Ca2NBr (R-3m) by r2SCAN => calcium electric field gradient (Vzz) 1.96 ×10²¹ V/m², Ca quadrupolar asymmetry parameter ηQ 0.00, Ca NQCC (absolute value) 1.93 MHz, highest-frequency Ca NQR line 0.413 MHz, nitrogen electric field gradient (Vzz) 0.97 ×10²¹ V/m², N quadrupolar asymmetry parameter ηQ 0.00
Co₄Ni₈Rh (C2/m, no. 12) by r2SCAN => rhodium electric field gradient (Vzz) -1.50 ×10²¹ V/m², Rh quadrupolar asymmetry parameter ηQ 0.44